MnRhP (space group No. 189) by r²SCAN => volume of the conventional unit cell 120.9 Å³, number of atoms in the cell 9
open-framework Si (Si24) by spline MEAM (force field) => volume of the conventional unit cell (24 atoms) 504.3 Å³, volume per atom 21.01 Å³
CaPtAl (space group No. 189) by GGA-PBEsol => volume of the conventional unit cell 173.7 Å³, number of atoms in the cell 9
AgAu<sub>5</sub>TaNbS<sub>8</sub> (space group No. 115) by PET-MAD-S 1.6 (machine-learned potential) => volume of the conventional unit cell (Z = 1) 414.7 Å³, volume per atom 25.92 Å³
TlBiSTe (space group No. 160) by optPBE-vdW => volume of the conventional unit cell (hexagonal axes, Z = 3) 389.3 Å³
PbGe3Si6 (space group Imm2) by r²SCAN => volume of the conventional unit cell (20 atoms) 450.6 Å³
WSnS<sub>4</sub> (space group No. 187) by rVV10 => volume of the conventional unit cell 124.6 Å³, number of formula units Z 1, volume per atom 20.76 Å³
BaAl<sub>4</sub> (space group No. 63) by r²SCAN => volume of the conventional unit cell (Z = 4) 477.8 Å³
Li<sub>4</sub>SrEuPb<sub>2</sub> (space group No. 166) by r²SCAN => volume of the conventional unit cell (hexagonal axes, Z = 3) 556.6 Å³
delafossite CuAlO<sub>2</sub> (space group No. 166) by GGA-PBEsol => volume of the conventional unit cell (hexagonal axes) 119.1 Å³, number of atoms in the cell 12
KMgCuSe2 (space group P2/c) by DFT-LDA => volume of the conventional unit cell 240.1 Å³, number of atoms in the cell 10
ZrTe (space group No. 186) by r²SCAN => volume of the conventional unit cell (4 atoms) 115.1 Å³
ZrIr<sub>2</sub>Au (space group No. 123) by PET-OMAD-S (machine-learned potential) => volume of the conventional unit cell (Z = 1) 63.29 Å³, volume per atom 15.82 Å³
K<sub>2</sub>PbBr<sub>6</sub> (space group No. 87) by HSE => volume of the conventional unit cell (Z = 2) 641.4 Å³, volume per atom 35.63 Å³
NaC<sub>8</sub> (space group No. 191) by r²SCAN => volume of the conventional unit cell (Z = 1) 95.94 Å³
Mg<sub>4</sub>TeS<sub>3</sub>O<sub>16</sub> (space group No. 215) by r²SCAN => volume of the conventional unit cell (24 atoms) 506.1 Å³
MgAg<sub>2</sub>SnS<sub>4</sub> (space group No. 111) by GGA-PBEsol => volume of the conventional unit cell (Z = 1) 184.9 Å³
K<sub>2</sub>LiGaF<sub>6</sub> (space group No. 225) by PET-MAD-S 1.6 (machine-learned potential) => volume of the conventional unit cell 498.1 Å³, number of atoms in the cell 40, volume per atom 12.45 Å³
NiAcO<sub>3</sub> (space group No. 221) by r2SCAN+U => volume of the conventional unit cell (5 atoms) 59.60 Å³
Sc3Hf2Co2 (space group C2/m) by r²SCAN => volume of the conventional unit cell 268.9 Å³, number of formula units Z 2
BeCd<sub>2</sub>Zn<sub>5</sub>S<sub>8</sub> (space group No. 160) by GGA-PBEsol => volume of the conventional unit cell (hexagonal axes) 952.9 Å³, number of formula units Z 3
RbBaBr<sub>3</sub> (space group No. 59) by GGA-PBEsol => volume of the conventional unit cell (Z = 2) 388.4 Å³
In<sub>2</sub>Ga<sub>3</sub>P<sub>3</sub>As<sub>2</sub> (space group No. 160) by r²SCAN => volume of the conventional unit cell (hexagonal axes) 702.9 Å³, number of formula units Z 3
Ba<sub>2</sub>SiGeO<sub>6</sub> (space group No. 4) by MACE-MPA-0 (machine-learned potential) => volume of the conventional unit cell (20 atoms) 346.2 Å³, volume per atom 17.31 Å³
ReMoS2Te2 (space group P3m1) by rVV10 => volume of the conventional unit cell (Z = 1) 131.6 Å³
Cu2Sb-type MnAlGe by r2SCAN+rVV10 => volume of the conventional unit cell 88.26 Å³, number of atoms in the cell 6
C4H16Cl4FeN2 (space group P21/c) by r2SCAN+rVV10 => volume of the conventional unit cell (108 atoms) 1194 Å³, volume per atom 11.05 Å³
MnCu<sub>2</sub>NiTe<sub>4</sub> (space group No. 111) by PET-OMat-S (machine-learned potential) => volume of the conventional unit cell 196.4 Å³, number of formula units Z 1
Bi<sub>2</sub>CuHf<sub>4</sub>S<sub>11</sub>Cl (space group No. 11) by r2SCAN+rVV10 => volume of the conventional unit cell 867.5 Å³, number of formula units Z 2
Th2SiGeO8 (space group I-4m2) by MACE-MPA-0 (machine-learned potential) => volume of the conventional unit cell (24 atoms) 341.3 Å³, volume per atom 14.22 Å³
rock-salt TaO by MACE-MPA-0 (machine-learned potential) => volume of the conventional unit cell 88.71 Å³, number of formula units Z 4, volume per atom 11.09 Å³
TlCu<sub>4</sub>S<sub>3</sub> (space group No. 123) by HSE => volume of the conventional unit cell (Z = 1) 142.7 Å³